CsCl-type NiGa by r2SCAN meta-GGA -> unit cell volume (2 atoms) 23.84 Å³, volume per atom 11.92 Å³
GdCuO2 (R-3m) by r2SCAN+U -> unit cell volume (hexagonal axes) 192.6 Å³, number of atoms in the cell 12
hexagonal MgB2 by DFT-LDA -> unit cell volume (Z = 1) 27.54 Å³
La2Pt4AgAs3 (P-4m2) by r2SCAN meta-GGA -> unit cell volume 200.4 Å³, number of formula units Z 1
TaWGe2Si2 (Amm2) by MACE-MPA-0 (machine-learned potential) -> unit cell volume (12 atoms) 176.7 Å³, volume per atom 14.72 Å³
Hg3STe2 (P1) by HSE06 hybrid DFT -> unit cell volume 391.2 Å³, number of formula units Z 2
K3GaS3 (P2_1/c) by r2SCAN meta-GGA -> unit cell volume (Z = 4) 780.9 Å³
CaRhZn3 (P4/nmm) by r2SCAN meta-GGA -> unit cell volume (10 atoms) 190.2 Å³, volume per atom 19.02 Å³
Ga3Te2Se (Cmcm) by r2SCAN+rVV10 -> unit cell volume 1369 Å³, number of atoms in the cell 48, volume per atom 28.52 Å³
delafossite CuInO2 (R-3m) by r2SCAN+rVV10 -> unit cell volume (hexagonal axes, Z = 3) 162.4 Å³
TiV6Mn2 (C2/m) by HISS -> unit cell volume 227.0 Å³, number of formula units Z 2
RbLa(SeO3)2 (C2/c) by r2SCAN+rVV10 -> unit cell volume 689.6 Å³, number of atoms in the cell 40
Cr2AlB2 MAB phase by DFT (PBEsol) -> unit cell volume (Z = 2) 92.42 Å³
zincblende Si0.5Ge0.5 (F-43m) by rSCAN -> unit cell volume (8 atoms) 171.3 Å³
LaPaOF5 (Amm2) by r2SCAN meta-GGA -> unit cell volume 210.1 Å³, number of atoms in the cell 16, volume per atom 13.13 Å³
BaIr2BAs (I4mm) by r2SCAN+D3(BJ) -> unit cell volume 190.6 Å³, number of formula units Z 2
In5N2PSb2 (Cm) by rev-vdW-DF2 -> unit cell volume 495.1 Å³, number of atoms in the cell 20
Fe11Si5 (I4/mmm) by r2SCAN meta-GGA -> unit cell volume 339.5 Å³, number of formula units Z 2
ScIrZn (Cmcm) by r2SCAN meta-GGA -> unit cell volume 200.5 Å³, number of atoms in the cell 12
In3Ga2AlAs6 (P3m1) by PET-OMat-S (machine-learned potential) -> unit cell volume 319.8 Å³, number of formula units Z 1
BaRhCoSnSi (Imm2) by DFT (PBEsol) -> unit cell volume 208.8 Å³, number of formula units Z 2, volume per atom 20.88 Å³
PtPdSe2S2 (P21/c) by PET-MAD-S 1.6+D3(BJ) (machine-learned potential) -> unit cell volume (12 atoms) 250.7 Å³, volume per atom 20.89 Å³
Ba4LiZn (P4/mmm) by PET-OMat-S (machine-learned potential) -> unit cell volume (Z = 1) 277.7 Å³
orthorhombic SiSe2 by rev-vdW-DF2 -> unit cell volume (Z = 4) 331.7 Å³